Computed values

| Compound | Space group | Method | Remark | Result |
|---|---|---|---|---|
| CaAl2SiO6 | P-1 | DFT (r2SCAN) | - | total magnetic moment per formula unit 0.00 μB |
| Ba2ScFeO6 | Fm-3m | hybrid DFT (HSE06) | not the ground state | total magnetic moment 3.0 μB per formula unit |
| PdNi3 | No. 166 | DFT (LDA) | - | total magnetic moment per formula unit 2.30 μB |
| NiRu3 | P63/mmc | DFT (r2SCAN) | - | magnetic moment 0.00 μB/formula unit |
| CsYHgTe3 | No. 63 | r2SCAN+rVV10 | - | magnetic moment per formula unit 0.00 μB |
| Sc3InO2 | No. 59 | DFT (r2SCAN) | - | total spin moment 0.00 μB per formula unit |
| ZrTa2Pd9 | I4/mmm | DFT (r2SCAN) | - | total magnetic moment per formula unit 0.00 μB |
| Hf2NbWC4 | No. 166 | DFT (r2SCAN) | - | net magnetic moment 0.00 μB per formula unit |
| Er4Co4B3C | No. 69 | hybrid DFT (HSE06) | another spin order may be lower | total magnetic moment per formula unit 16.33 μB |
| TbCuOSe | P4/nmm | DFT (r2SCAN) | 4f moments left out | total magnetization 0.00 μB per formula unit |
| NaLaVO4 | No. 107 | DFT (r2SCAN) | other calculations of this phase find no net moment | total spin moment 1.00 μB per formula unit |
| Sc2Ir4ZnAl | No. 123 | DFT (r2SCAN) | - | magnetic moment per formula unit 0.00 μB |
| potassium calcium bromide | No. 221 | DFT (r2SCAN) | - | net magnetic moment 0.00 μB per formula unit |
| Sc(C2N3)(CN2) | No. 51 | r2SCAN+rVV10 | - | magnetic moment 0.00 μB/formula unit |
| NaLiZnS2 | No. 156 | DFT (r2SCAN) | - | total spin moment per formula unit 0.00 μB |
| WCo4 | No. 87 | DFT (PBEsol) | another spin order may be lower | magnetic moment per formula unit 3.32 μB |
| germanium(II) telluride | No. 62 | r2SCAN+D4 | - | total magnetic moment per formula unit 0.00 μB |
| CsNiC2N2Br | No. 139 | PBEsol+SOC | other calculations of this phase find no net moment | total magnetic moment 1.00 μB per formula unit |
| Ni7SbAs2 | No. 139 | DFT (r2SCAN) | - | magnetic moment 0.00 μB per formula unit |
| ScCr2VO6 | No. 146 | r2SCAN+U | - | net magnetic moment 2.0 μB per formula unit |
| iron monosilicide | No. 14 | DFT (LDA) | other calculations of this phase find no net moment | total magnetic moment 0.77 μB per formula unit |
| stannite copper manganese tin sulfide | No. 121 | hybrid DFT (HSE06) | other calculations of this phase find no net moment | total spin moment 5.00 μB per formula unit |
| potassium osmate(VI) | No. 139 | DFT (r2SCAN) | the magnetic order is undecided | net magnetic moment 1.25 μB per formula unit |
| Ti5CuP3 | Amm2 | DFT (r2SCAN) | - | net magnetic moment 0.00 μB per formula unit |
| cubic Y2O3 | Ia-3 | hybrid DFT (HSE06) | - | total magnetic moment per formula unit 0.00 μB |
| sulfur(IV) chloride | No. 2 | r2SCAN+D4 | - | total spin moment 0.00 μB per formula unit |
| Y8Sc18VN27 | No. 12 | r2SCANh | the magnetic order is undecided | total magnetic moment per formula unit 2.00 μB |
| Ni2Pd | No. 141 | DFT (r2SCAN) | - | magnetic moment per formula unit 2.00 μB |
| Na2Ni3O6 | No. 2 | r2SCAN+U | - | net moment per formula unit 2.00 μB |
| CaGeIrO5 | No. 15 | DFT (r2SCAN) | - | total magnetic moment per formula unit 0.00 μB |
| niccolite (nickel monoarsenide) | - | DFT (PBE) | - | magnetic moment per formula unit 0.00 μB |
| Bi4SeS5 | R-3m | r2SCAN+rVV10 | - | total magnetic moment 0.00 μB/formula unit |